Formula & Symmetry & Theory & Result \\
\hline
triclinic AuGaTe3 & No. 2 & r²SCAN+rVV10 & states at Fermi level with spin-orbit coupling 0.05 per eV per atom \\
rhombohedral Ba2IrRh & No. 160 & r²SCAN+rVV10 & states at Fermi level with spin-orbit coupling 0.81 per eV per atom \\
monoclinic MoNiP3W & No. 12 & r2SCAN meta-GGA & states at Fermi level with spin-orbit coupling 0.41 per eV per atom \\
rhombohedral AuLa2Rh3 & No. 166 & r2SCAN meta-GGA & states at Fermi level with spin-orbit coupling 0.63 per eV per atom \\
cubic HoPt2 & No. 227 & r2SCAN meta-GGA & states at Fermi level with spin-orbit coupling 0.45 per eV per atom \\
monoclinic TeTi3 & No. 11 & r2SCAN meta-GGA & states at Fermi level with spin-orbit coupling 0.63 per eV per atom \\
tetragonal Au4PdSc5 & No. 123 & r2SCAN meta-GGA & states at Fermi level with spin-orbit coupling 0.59 per eV per atom \\
VW2 & I4/mmm & r2SCAN meta-GGA & states at Fermi level with spin-orbit coupling 0.44 per eV per atom; cohesive energy with spin-orbit coupling 6.70 eV/atom \\
GdNiSn & Pnma & r2SCAN meta-GGA & states at Fermi level with spin-orbit coupling 0.63 per eV per atom \\
hexagonal C2Hf3P & No. 194 & r2SCAN meta-GGA & states at Fermi level with spin-orbit coupling 0.22 per eV per atom; cohesive energy with spin-orbit coupling 7.32 eV/atom \\
Hf6Co5Ru & Immm & r2SCAN meta-GGA & states at Fermi level with spin-orbit coupling 0.41 per eV per atom; cohesive energy with spin-orbit coupling 5.93 eV/atom \\
rhombohedral Al12BaIr6 & No. 166 & r2SCAN meta-GGA & states at Fermi level with spin-orbit coupling 0.29 per eV per atom \\
monoclinic IrLa8Rh2Ru & No. 10 & r2SCAN meta-GGA & states at Fermi level with spin-orbit coupling 0.78 per eV per atom; cohesive energy with spin-orbit coupling 5.02 eV/atom \\
hexagonal C2GaHf4Se & No. 187 & r2SCAN meta-GGA & states at Fermi level with spin-orbit coupling 0.18 per eV per atom \\
hexagonal CuIn3Pt2Sc3 & No. 189 & r2SCAN meta-GGA & states at Fermi level with spin-orbit coupling 0.34 per eV per atom \\
tetragonal InIrMg2 & No. 123 & r2SCAN meta-GGA & states at Fermi level with spin-orbit coupling 0.31 per eV per atom \\
orthorhombic AuGaNbZn & No. 47 & r2SCAN meta-GGA & states at Fermi level with spin-orbit coupling 0.36 per eV per atom \\
orthorhombic FeHf6Pt2 & No. 38 & r2SCAN meta-GGA & states at Fermi level with spin-orbit coupling 0.87 per eV per atom; cohesive energy with spin-orbit coupling 6.19 eV/atom \\
Ta7Mo5 & Cmmm & r2SCAN meta-GGA & states at Fermi level with spin-orbit coupling 0.78 per eV per atom \\
orthorhombic Nb3Ni2Pt3 & No. 71 & r2SCAN meta-GGA & states at Fermi level with spin-orbit coupling 0.86 per eV per atom; cohesive energy with spin-orbit coupling 5.96 eV/atom \\
SrRh2InSn & P4/nmm & r2SCAN meta-GGA & states at Fermi level with spin-orbit coupling 0.46 per eV per atom \\
orthorhombic MnRbSe3Th & No. 63 & r²SCAN+rVV10 & states at Fermi level with spin-orbit coupling 0.24 per eV per atom \\
tetragonal Ag2AuSc & No. 119 & r2SCAN meta-GGA & states at Fermi level with spin-orbit coupling 0.44 per eV per atom \\
Mg12PtIn3 & P4/mmm & r2SCAN meta-GGA & states at Fermi level with spin-orbit coupling 0.39 per eV per atom \\